Simulation summary

Calculations on conduction-band electrons in orthorhombic MgGeN2 with r2SCAN + SOC yield a thermoelectric power (TEP) at 900 K with doping of 1e+18 per cubic centimetre of -466 μV/K, a thermoelectric power (TEP) at 900 K with doping of 1e+19 per cubic centimetre of -272 μV/K and a thermoelectric power (TEP) at 900 K with doping of 1e+20 per cubic centimetre of -107 μV/K.

With HSE06 + SOC, we obtain for holes in Y6NiBr10 (P-1) a thermoelectric power (TEP) at 900 K with doping of 1e+18 per cubic centimetre of -170 μV/K, a thermoelectric power (TEP) at 900 K with doping of 1e+19 per cubic centimetre of 423 μV/K, a thermoelectric power (TEP) at 900 K with doping of 1e+20 per cubic centimetre of 317 μV/K and a thermoelectric power (TEP) at 900 K with doping of 1e+21 per cubic centimetre of 127 μV/K.

With r2SCAN + SOC, we obtain for conduction-band electrons in rhombohedral Cr2BaK2O8 (R-3m) a thermoelectric power (TEP) at 900 K with doping of 1e+18 per cubic centimetre of -839 μV/K, a thermoelectric power (TEP) at 900 K with doping of 1e+19 per cubic centimetre of -641 μV/K, a thermoelectric power (TEP) at 900 K with doping of 1e+20 per cubic centimetre of -443 μV/K and a thermoelectric power (TEP) at 900 K with doping of 1e+21 per cubic centimetre of -244 μV/K.

With HSE06 + SOC, we obtain for hole-type charge carriers in cubic RhBiS (P2_13) a thermoelectric power (TEP) at 900 K with doping of 1e+18 per cubic centimetre of 261 μV/K, a thermoelectric power (TEP) at 900 K with doping of 1e+19 per cubic centimetre of 420 μV/K, a thermoelectric power (TEP) at 900 K with doping of 1e+20 per cubic centimetre of 282 μV/K and a thermoelectric power (TEP) at 900 K with doping of 1e+21 per cubic centimetre of 112 μV/K.

With HSE06 + SOC, we obtain for conduction-band electrons in monoclinic SnBa2OF6 (Cc) a thermoelectric power (TEP) at 900 K with doping of 1e+18 per cubic centimetre of -587 μV/K, a thermoelectric power (TEP) at 900 K with doping of 1e+19 per cubic centimetre of -390 μV/K, a thermoelectric power (TEP) at 900 K with doping of 1e+20 per cubic centimetre of -202 μV/K and a thermoelectric power (TEP) at 900 K with doping of 1e+21 per cubic centimetre of -67 μV/K.

Calculations on electrons in Li2B10H10 (P6422) with r2SCAN + SOC yield a thermoelectric power (TEP) at 900 K with doping of 1e+18 per cubic centimetre of -751 μV/K, a thermoelectric power (TEP) at 900 K with doping of 1e+19 per cubic centimetre of -553 μV/K, a thermoelectric power (TEP) at 900 K with doping of 1e+20 per cubic centimetre of -355 μV/K and a thermoelectric power (TEP) at 900 K with doping of 1e+21 per cubic centimetre of -158 μV/K.

With r2SCAN + SOC, we obtain for conduction-band electrons in orthorhombic BeKPO4 (Pna2_1) a thermoelectric power (TEP) at 900 K with doping of 1e+18 per cubic centimetre of -561 μV/K, a thermoelectric power (TEP) at 900 K with doping of 1e+19 per cubic centimetre of -364 μV/K and a thermoelectric power (TEP) at 900 K with doping of 1e+20 per cubic centimetre of -178 μV/K.

Calculations on electrons in CdCN2 (R-3m) with r2SCAN + SOC yield a thermoelectric power (TEP) at 900 K with doping of 1e+18 per cubic centimetre of -704 μV/K, a thermoelectric power (TEP) at 900 K with doping of 1e+19 per cubic centimetre of -506 μV/K, a thermoelectric power (TEP) at 900 K with doping of 1e+20 per cubic centimetre of -312 μV/K and a thermoelectric power (TEP) at 900 K with doping of 1e+21 per cubic centimetre of -140 μV/K.

Calculations on conduction-band electrons in monoclinic Al3YO6 (C2/c) with r2SCAN + SOC yield a thermoelectric power (TEP) at 900 K with doping of 1e+18 per cubic centimetre of -554 μV/K, a thermoelectric power (TEP) at 900 K with doping of 1e+19 per cubic centimetre of -357 μV/K, a thermoelectric power (TEP) at 900 K with doping of 1e+20 per cubic centimetre of -172 μV/K and a thermoelectric power (TEP) at 900 K with doping of 1e+21 per cubic centimetre of -46 μV/K.

Calculations on hole-type charge carriers in orthorhombic Zn3CdO4 (Pmn2_1) with HSE06 + SOC yield a thermoelectric power (TEP) at 900 K with doping of 1e+18 per cubic centimetre of 791 μV/K, a thermoelectric power (TEP) at 900 K with doping of 1e+19 per cubic centimetre of 593 μV/K, a thermoelectric power (TEP) at 900 K with doping of 1e+20 per cubic centimetre of 396 μV/K and a thermoelectric power (TEP) at 900 K with doping of 1e+21 per cubic centimetre of 208 μV/K.

With HSE06 + SOC, we obtain for conduction-band electrons in hexagonal BaNaP (P-62m) a thermoelectric power (TEP) at 900 K with doping of 1e+18 per cubic centimetre of -542 μV/K, a thermoelectric power (TEP) at 900 K with doping of 1e+19 per cubic centimetre of -346 μV/K, a thermoelectric power (TEP) at 900 K with doping of 1e+20 per cubic centimetre of -171 μV/K and a thermoelectric power (TEP) at 900 K with doping of 1e+21 per cubic centimetre of -65 μV/K.

Calculations on hole-type charge carriers in cubic Be3ZnTe4 (P-43m) with HSE06 + SOC yield a thermoelectric power (TEP) at 900 K with doping of 1e+18 per cubic centimetre of 600 μV/K, a thermoelectric power (TEP) at 900 K with doping of 1e+19 per cubic centimetre of 403 μV/K, a thermoelectric power (TEP) at 900 K with doping of 1e+20 per cubic centimetre of 215 μV/K and a thermoelectric power (TEP) at 900 K with doping of 1e+21 per cubic centimetre of 81 μV/K.

Calculations on conduction-band electrons in orthorhombic Be4Si2O9H2 (Cmc2_1) with HSE06 + SOC yield a thermoelectric power (TEP) at 900 K with doping of 1e+18 per cubic centimetre of -553 μV/K, a thermoelectric power (TEP) at 900 K with doping of 1e+19 per cubic centimetre of -356 μV/K and a thermoelectric power (TEP) at 900 K with doping of 1e+20 per cubic centimetre of -171 μV/K.

Calculations on electrons in AgScCr2O8·2H2O (P-1) with HSE06 + SOC yield a thermoelectric power (TEP) at 900 K with doping of 1e+18 per cubic centimetre of -822 μV/K, a thermoelectric power (TEP) at 900 K with doping of 1e+19 per cubic centimetre of -624 μV/K, a thermoelectric power (TEP) at 900 K with doping of 1e+20 per cubic centimetre of -425 μV/K and a thermoelectric power (TEP) at 900 K with doping of 1e+21 per cubic centimetre of -228 μV/K.

Calculations on holes in Re4Si7 (Cm) with HSE06 + SOC yield a thermoelectric power (TEP) at 900 K with doping of 1e+18 per cubic centimetre of 19 μV/K, a thermoelectric power (TEP) at 900 K with doping of 1e+19 per cubic centimetre of 97 μV/K, a thermoelectric power (TEP) at 900 K with doping of 1e+20 per cubic centimetre of 178 μV/K and a thermoelectric power (TEP) at 900 K with doping of 1e+21 per cubic centimetre of 53 μV/K.

With r2SCAN + SOC, we obtain for conduction-band electrons in orthorhombic Li2SiO3 (Cmc2_1) a thermoelectric power (TEP) at 900 K with doping of 1e+18 per cubic centimetre of -563 μV/K, a thermoelectric power (TEP) at 900 K with doping of 1e+19 per cubic centimetre of -366 μV/K and a thermoelectric power (TEP) at 900 K with doping of 1e+20 per cubic centimetre of -180 μV/K.

Calculations on conduction-band electrons in orthorhombic Ca2PN3 (Cmce) with HSE06 + SOC yield a thermoelectric power (TEP) at 900 K with doping of 1e+18 per cubic centimetre of -659 μV/K, a thermoelectric power (TEP) at 900 K with doping of 1e+19 per cubic centimetre of -462 μV/K, a thermoelectric power (TEP) at 900 K with doping of 1e+20 per cubic centimetre of -277 μV/K and a thermoelectric power (TEP) at 900 K with doping of 1e+21 per cubic centimetre of -132 μV/K.

With r2SCAN + SOC, we obtain for electrons in MgP2 (P43212) a thermoelectric power (TEP) at 900 K with doping of 1e+18 per cubic centimetre of -656 μV/K, a thermoelectric power (TEP) at 900 K with doping of 1e+19 per cubic centimetre of -458 μV/K, a thermoelectric power (TEP) at 900 K with doping of 1e+20 per cubic centimetre of -264 μV/K and a thermoelectric power (TEP) at 900 K with doping of 1e+21 per cubic centimetre of -103 μV/K.

With r2SCAN + SOC, we obtain for conduction-band electrons in orthorhombic MgBa4Si2N6 (Fddd) a thermoelectric power (TEP) at 900 K with doping of 1e+18 per cubic centimetre of -676 μV/K, a thermoelectric power (TEP) at 900 K with doping of 1e+19 per cubic centimetre of -478 μV/K, a thermoelectric power (TEP) at 900 K with doping of 1e+20 per cubic centimetre of -282 μV/K and a thermoelectric power (TEP) at 900 K with doping of 1e+21 per cubic centimetre of -105 μV/K.

With DFT-HSE06, we obtain for hole-type charge carriers in tetragonal Ti2Pr2O5S2 (I4/mmm) a thermoelectric power (TEP) at 900 K with doping of 1e+18 per cubic centimetre of 687 μV/K, a thermoelectric power (TEP) at 900 K with doping of 1e+19 per cubic centimetre of 489 μV/K, a thermoelectric power (TEP) at 900 K with doping of 1e+20 per cubic centimetre of 294 μV/K and a thermoelectric power (TEP) at 900 K with doping of 1e+21 per cubic centimetre of 134 μV/K.

With HSE06 + SOC, we obtain for hole-type charge carriers in defect chalcopyrite Al2CdSe4 (I-4) a thermoelectric power (TEP) at 900 K with doping of 1e+18 per cubic centimetre of 785 μV/K, a thermoelectric power (TEP) at 900 K with doping of 1e+19 per cubic centimetre of 587 μV/K, a thermoelectric power (TEP) at 900 K with doping of 1e+20 per cubic centimetre of 390 μV/K and a thermoelectric power (TEP) at 900 K with doping of 1e+21 per cubic centimetre of 198 μV/K.

With r2SCAN + SOC, we obtain for conduction-band electrons in trigonal TiK2F6 (P-3m1) (remark: The electrons are so heavy that they may hop rather than move in bands, which the calculation assumes) a thermoelectric power (TEP) at 900 K with doping of 1e+18 per cubic centimetre of -921 μV/K, a thermoelectric power (TEP) at 900 K with doping of 1e+19 per cubic centimetre of -723 μV/K, a thermoelectric power (TEP) at 900 K with doping of 1e+20 per cubic centimetre of -524 μV/K and a thermoelectric power (TEP) at 900 K with doping of 1e+21 per cubic centimetre of -324 μV/K.

Calculations on conduction-band electrons in orthorhombic VBiO4 (Pbcn) with HSE06 + SOC yield a thermoelectric power (TEP) at 900 K with doping of 1e+18 per cubic centimetre of -825 μV/K, a thermoelectric power (TEP) at 900 K with doping of 1e+19 per cubic centimetre of -627 μV/K, a thermoelectric power (TEP) at 900 K with doping of 1e+20 per cubic centimetre of -428 μV/K and a thermoelectric power (TEP) at 900 K with doping of 1e+21 per cubic centimetre of -230 μV/K.

With r2SCAN + SOC, we obtain for holes in Zn5Te4S (Imm2) a thermoelectric power (TEP) at 900 K with doping of 1e+18 per cubic centimetre of 578 μV/K, a thermoelectric power (TEP) at 900 K with doping of 1e+19 per cubic centimetre of 380 μV/K, a thermoelectric power (TEP) at 900 K with doping of 1e+20 per cubic centimetre of 192 μV/K and a thermoelectric power (TEP) at 900 K with doping of 1e+21 per cubic centimetre of 80 μV/K.

Calculations on hole-type charge carriers in monoclinic ZnCu2SiSe2S2 (C2) with HSE06 + SOC yield a thermoelectric power (TEP) at 900 K with doping of 1e+18 per cubic centimetre of 746 μV/K, a thermoelectric power (TEP) at 900 K with doping of 1e+19 per cubic centimetre of 548 μV/K, a thermoelectric power (TEP) at 900 K with doping of 1e+20 per cubic centimetre of 354 μV/K and a thermoelectric power (TEP) at 900 K with doping of 1e+21 per cubic centimetre of 181 μV/K.

With HSE06 + SOC, we obtain for conduction-band electrons in triclinic C10H18O4Pb (P-1) (remark: The electrons are so heavy that they may hop rather than move in bands, which the calculation assumes) a thermoelectric power (TEP) at 900 K with doping of 1e+18 per cubic centimetre of -721 μV/K, a thermoelectric power (TEP) at 900 K with doping of 1e+19 per cubic centimetre of -522 μV/K, a thermoelectric power (TEP) at 900 K with doping of 1e+20 per cubic centimetre of -323 μV/K and a thermoelectric power (TEP) at 900 K with doping of 1e+21 per cubic centimetre of -121 μV/K.

With r2SCAN + SOC, we obtain for hole-type charge carriers in monoclinic Y4N2SeS2 (C2/m) a thermoelectric power (TEP) at 900 K with doping of 1e+18 per cubic centimetre of 644 μV/K, a thermoelectric power (TEP) at 900 K with doping of 1e+19 per cubic centimetre of 447 μV/K, a thermoelectric power (TEP) at 900 K with doping of 1e+20 per cubic centimetre of 253 μV/K and a thermoelectric power (TEP) at 900 K with doping of 1e+21 per cubic centimetre of 84 μV/K.

With HSE06 + SOC, we obtain for hole-type charge carriers in trigonal Mg2CaN2 (P-3m1) a thermoelectric power (TEP) at 900 K with doping of 1e+18 per cubic centimetre of 789 μV/K, a thermoelectric power (TEP) at 900 K with doping of 1e+19 per cubic centimetre of 591 μV/K, a thermoelectric power (TEP) at 900 K with doping of 1e+20 per cubic centimetre of 395 μV/K and a thermoelectric power (TEP) at 900 K with doping of 1e+21 per cubic centimetre of 214 μV/K.

Calculations on conduction-band electrons in rhombohedral IrAuSe2 (R-3m) with r2SCAN + SOC (remark: The undoped crystal's own electrons and holes change the coefficient by 10 μV/K or more up to 10¹⁹ per cm³ at 900 K, and the second set's often at heavier doping and lower temperature too. Those values hang on the gap, and on giving electrons and holes the same relaxation time. r2SCAN usually makes a gap too narrow. HSE06 gives these bands a gap of 1.40 eV) yield a thermoelectric power (TEP) at 900 K with doping of 1e+18 per cubic centimetre of -359 μV/K, a thermoelectric power (TEP) at 900 K with doping of 1e+19 per cubic centimetre of -447 μV/K, a thermoelectric power (TEP) at 900 K with doping of 1e+20 per cubic centimetre of -275 μV/K and a thermoelectric power (TEP) at 900 K with doping of 1e+21 per cubic centimetre of -114 μV/K.

Calculations on conduction-band electrons in monoclinic Ag3P11 (Cm) with HSE06 + SOC yield a thermoelectric power (TEP) at 900 K with doping of 1e+18 per cubic centimetre of -697 μV/K, a thermoelectric power (TEP) at 900 K with doping of 1e+19 per cubic centimetre of -499 μV/K, a thermoelectric power (TEP) at 900 K with doping of 1e+20 per cubic centimetre of -303 μV/K and a thermoelectric power (TEP) at 900 K with doping of 1e+21 per cubic centimetre of -120 μV/K.

Calculations on conduction-band electrons in monoclinic AlGaS3 (Cc) with HSE06 + SOC yield a thermoelectric power (TEP) at 900 K with doping of 1e+18 per cubic centimetre of -651 μV/K, a thermoelectric power (TEP) at 900 K with doping of 1e+19 per cubic centimetre of -456 μV/K, a thermoelectric power (TEP) at 900 K with doping of 1e+20 per cubic centimetre of -283 μV/K and a thermoelectric power (TEP) at 900 K with doping of 1e+21 per cubic centimetre of -153 μV/K.

Calculations on conduction-band electrons in rhombohedral BiTlS2 (R-3m) with HSE06 + SOC yield a thermoelectric power (TEP) at 900 K with doping of 1e+18 per cubic centimetre of -112 μV/K, a thermoelectric power (TEP) at 900 K with doping of 1e+19 per cubic centimetre of -263 μV/K and a thermoelectric power (TEP) at 900 K with doping of 1e+20 per cubic centimetre of -163 μV/K.